r2SCAN+U run on F5 Ir1 Ti1 [P-3m1] finished: volume of the conventional unit cell (42 atoms) = 696.4 Å³
EAM (force field) run on Co1 Ni5 Pt1 [R3m] finished: conventional cell volume (hexagonal axes) = 240.8 Å³, number of formula units Z = 3
LDA run on NbAs (niobium arsenide) [I41md] finished: unit cell volume (8 atoms) = 134.4 Å³
r2SCAN+SOC run on C1 Si1 W2 [Imm2] finished: unit cell volume (Z = 2) = 102.2 Å³
r2SCAN+rVV10 run on Sb2TeSe2 [Pm] finished: unit cell volume (10 atoms) = 302.2 Å³
r²SCAN run on Ac1 H1 K1 N1 O1 [R3m] finished: unit-cell volume (hexagonal axes) = 261.6 Å³, number of formula units Z = 3
PET-MAD-S 1.6 (machine-learned potential) run on Cs1 F5 Pd2 [Imma] finished: cell volume V = 557.2 Å³, number of atoms in the cell = 32
LDA run on Ni3PdIn4 [Im-3m] finished: conventional cell volume (16 atoms) = 241.5 Å³
PBEsol run on Ir1 Pd1 [P4/mmm] finished: unit cell volume = 28.47 Å³, number of atoms in the cell = 2
r²SCAN run on ordered In0.5Al0.5Te [R3m] finished: unit cell volume (hexagonal axes, 12 atoms) = 419.3 Å³
PBEsol run on Ge1 O1 P2 Si1 [P21] finished: unit-cell volume = 185.1 Å³, number of formula units Z = 2
PBE run on Au9 Cr2 Pt1 Y6 [R-3] finished: volume of the unit cell (hexagonal axes, 54 atoms) = 1144 Å³
PBEsol run on Fe3 Rh1 Ti4 [P4/mmm] finished: cell volume = 103.4 Å³, number of atoms in the cell = 8
PET-OMat-S (machine-learned potential) run on Sn7Ge [I-42m] finished: unit cell volume = 435.7 Å³, number of atoms in the cell = 16
rev-vdW-DF2 run on Hf2TiSnS8 [P2/m] finished: conventional cell volume (12 atoms) = 259.6 Å³
r²SCAN run on Ir3Co5 [I-4m2] finished: cell volume V = 199.3 Å³, number of atoms in the cell = 16, volume per atom = 12.46 Å³
r2SCAN+U+rVV10 run on Br8 Co2 Tl3 [P-1] finished: conventional cell volume = 418.2 Å³, number of formula units Z = 1, volume per atom = 32.17 Å³
PBE+U run on Cu3 Mn4 O12 Sr1 [Im-3] finished: unit cell volume (40 atoms) = 413.2 Å³, volume per atom = 10.33 Å³
MACE-MPA-0 (machine-learned potential) run on Al3 Cu4 Ru1 [P3m1] finished: unit cell volume (8 atoms) = 108.2 Å³, volume per atom = 13.53 Å³
PBEsol run on F6 Ge1 K1 Na1 [F-43m] finished: volume of the conventional unit cell (Z = 4) = 543.0 Å³
r²SCAN run on SrAu2Ga [R-3m] finished: unit cell volume (hexagonal axes, 12 atoms) = 284.5 Å³, volume per atom = 23.71 Å³
PET-OMAD-S (machine-learned potential) run on In2Ga2As3P [P3m1] finished: unit cell volume = 198.3 Å³, number of formula units Z = 1
r²SCAN run on PtCu4Ag [C2/m] finished: cell volume V = 157.8 Å³, number of formula units Z = 2
TM run on LaAsO4 (lanthanum arsenate) [I41/a] finished: conventional cell volume (Z = 4) = 320.0 Å³